First-principles data

HfNi12Ga3 (P4/mmm) | DFT (r2SCAN) | elastic constant C11 286 GPa | elastic constant C12 153 GPa | elastic constant C13 166 GPa | elastic constant C33 272 GPa | elastic constant C44 131 GPa | elastic constant C66 122 GPa
La₄P₃Te (P6₃/mmc, #194) | r²SCAN+rVV10 | elastic constant C11 120 GPa | elastic constant C12 46.2 GPa | elastic constant C13 52.4 GPa | elastic constant C33 117 GPa | elastic constant C44 54.0 GPa
Ba₄Ti₃O₁₀ (Fmm2, #42) | DFT (r2SCAN) | elastic constant C11 228 GPa | elastic constant C12 81.0 GPa | elastic constant C13 6.8 GPa | elastic constant C22 222 GPa | elastic constant C23 78.7 GPa | elastic constant C33 191 GPa
TiTeSe₄ (C2/m, #12) | r²SCAN+rVV10 | elastic constant C11 39.5 GPa | elastic constant C12 10.2 GPa | elastic constant C13 28.6 GPa | elastic constant C22 110 GPa | elastic constant C23 26.1 GPa | elastic constant C33 80.8 GPa
Nb4WRh (P2/m) | DFT (r2SCAN) | elastic constant C11 317 GPa | elastic constant C12 158 GPa | elastic constant C13 170 GPa | elastic constant C22 307 GPa | elastic constant C23 176 GPa | elastic constant C33 309 GPa
Ca2NiGa2 (C2/m) | DFT (r2SCAN) | elastic constant C44 30.4 GPa | elastic constant C55 29.9 GPa | elastic constant C66 23.1 GPa | elastic constant C15 -1.5 GPa | elastic constant C25 10.9 GPa | elastic constant C35 -8.3 GPa
CrFe₅Ir₆ (Immm, #71) | DFT (r2SCAN) | elastic constant C44 168 GPa | elastic constant C55 168 GPa | elastic constant C66 166 GPa
Cu₂ZnSiTe₂Se₂ (Fmm2, #42) | DFT (r2SCAN) | elastic constant C11 103 GPa | elastic constant C12 28.9 GPa | elastic constant C13 50.7 GPa | elastic constant C22 114 GPa | elastic constant C23 49.9 GPa | elastic constant C33 86.8 GPa
MgZr₂Ir₂ (Immm, #71) | DFT (r2SCAN) | elastic constant C11 221 GPa | elastic constant C12 106 GPa | elastic constant C13 128 GPa | elastic constant C22 318 GPa | elastic constant C23 95.5 GPa | elastic constant C33 232 GPa
LaCoPO (P4/nmm) | DFT (r2SCAN) | elastic constant C11 222 GPa | elastic constant C12 52.2 GPa | elastic constant C13 74.4 GPa | elastic constant C33 141 GPa | elastic constant C44 49.5 GPa | elastic constant C66 73.0 GPa
SrFe(PO₄)₂ (P1̄, #2) | r²SCAN+U | elastic constant C45 1.6 GPa | elastic constant C46 3.9 GPa | elastic constant C56 1.2 GPa
HfTa5C6 (C2/m) | DFT (r2SCAN) | elastic constant C44 256 GPa | elastic constant C55 259 GPa | elastic constant C66 221 GPa | elastic constant C15 -47.2 GPa | elastic constant C25 44.9 GPa | elastic constant C35 2.0 GPa